DFT results

crystal & space group & case & method & remark & heat of formation [eV per atom] \\
\hline
Ca$_{2}$AlGaO$_{5}$ & Cm & - & PBEsol & - & -2.77 \\
TaIrCu4 & F-43m & - & r²SCAN & - & -0.17 \\
SrRhNiBiSb & P4/nmm & 1 + 1 superlattice & WC & doubtful: it includes the strain energy of another functional's geometry & -0.54 \\
C$_{11}$H$_{9}$Cl$_{2}$NO$_{2}$ & P$\bar{1}$ & - & r2SCAN+rVV10 & - & -0.11 \\
NaC4Bi2Se & P2/m & - & r2SCAN+rVV10 & - & -0.21 \\
PdB & Cmcm & - & r²SCAN & - & -0.02 \\
Na$_{4}$AgAlTe$_{4}$ & Pbca & - & r2SCAN+rVV10 & - & -0.80 \\
Ta2FeIr3 & Cmmm & - & r²SCAN & - & -0.51 \\
Hf$_{5}$Ge$_{3}$N & P6$_{3}$/mcm & - & r²SCAN & - & -1.06 \\
scandium zirconium titanium phosphide Sc2ZrTiP4 & P2/m & - & r²SCAN & - & -1.53 \\
Li$_{4}$CrPo$_{3}$O$_{12}$ & P2 & - & r²SCAN & - & -1.42 \\
Sc$_{2}$RhGe$_{3}$ & Cm & - & r²SCAN & - & -0.72 \\
Zr$_{3}$IrCu$_{2}$ & Cmmm & - & r²SCAN & - & -0.41 \\
CsLiMnTe$_{2}$ & I$\bar{4}$m2 & - & r2SCAN+rVV10 & - & -1.10 \\
Rh$_{2}$ZnSi$_{2}$ & P4/mbm & - & HSE06 & - & -0.62 \\
WI$_{6}$ & P$\bar{3}$1m & - & r2SCAN+rVV10 & - & -0.09 \\
HgBeTe2 & #122 & - & r²SCAN & - & -0.31 \\
InGa4P2As3 & R3m & - & LAK & doubtful: it includes the strain energy of another functional's geometry & -0.48 \\
PdZrO3 & P21 & - & r²SCAN & - & -2.42 \\
Mg2LaPd2 & I4/mmm & - & PBEsol & - & -0.61 \\
Au6Zn2Ge & C2/m & - & r²SCAN & - & -0.04 \\
Ti4AgZn & P4/mmm & - & MACE-MPA-0 (machine-learned potential) & doubtful: it relaxed to a cell whose proportions differ from the given one's by over 8% & -0.11 \\
LiIO4 & P21/c & - & r²SCAN & - & -0.69 \\
Zn$_{2}$PBr & I$\bar{4}$2d & - & r2SCAN+D3(BJ)-ATM & - & -0.62 \\